Simulation summary

r²SCAN run on tetragonal Al4Pt3PdY2 (P-4m2, #115) finished: R at λ = 450 nm = 51 %, R at λ = 550 nm = 59 %, R at λ = 633 nm = 63 %, R at λ = 650 nm = 63 %
r²SCAN run on Ti3Ni2Ru (P4/mmm) finished: R at λ = 450 nm = 51 %, R at λ = 550 nm = 45 %, R at λ = 633 nm = 44 %, R at λ = 650 nm = 45 %